DFT results

formula & space group & functional & result \\
\hline
TiCu$_3$Al$_4$ & #123 & MS-PBEl & volume of the conventional unit cell 111.6 Å³; number of formula units Z 1 \\
covellite CuS & #194 & HSEsol & volume of the conventional unit cell 198.1 Å³; number of atoms in the cell 12 \\